Simulation summary

At the MACE-MPA-0 (machine-learned potential) level, In1 O1 Se2 Y1 (space group P4/nmm, tetragonal) shows a formation energy of -1.82 eV per atom.
At the HSE06 hybrid DFT level, CsMnH3 (space group P63/mmc) shows a calculated least direct gap of 2.41 eV.
At the r2SCAN meta-GGA level, Ti3 Tl1 (space group Pm-3n, cubic) shows a bulk modulus of 112 GPa.
At the r²SCAN+U level, LiFe2OF5 (space group Pc) shows an effective density of valence states at 300 K of 4.7e+20 per cm³, a distance to the next valence band of its spin of 0.00 eV and a distance to the valence top of the other spin of 0.01 eV.
According to SCAN+rVV10, MgNbVO2F8 (space group Cm) has a formation energy of -3.26 eV per atom.
At the r2SCAN meta-GGA level, Ag1 In2 Mg5 Pt2 (space group P4/mbm, tetragonal) shows an electrons per atom (filled shells, In 5p) of 2.9 and a band centre from the Fermi level (filled shells, In 5p) of -3.02 eV.
At the r2SCAN meta-GGA level, In1 S5 Sr2 Zr1 (space group Cmc21, orthorhombic) shows a volume of 23.6 Å³ per atom.
According to r²SCAN+U shifted to the HSE06 gap, MnRhPuO6 (space group C2/c) has a calculated onset above band gap of 0.06 eV, an onset of direct absorption at 10 per μm of 1.55 eV, a direct absorption at 589 nm of 27 per μm and an efficiency of an ideal solar cell 0.5 μm thick by direct absorption of 31.4 %.